Computed values

## Co2MnSn [Fm-3m]
r2SCAN results
cell volume: 210.7 Å³
number of formula units Z: 4
volume per atom: 13.17 Å³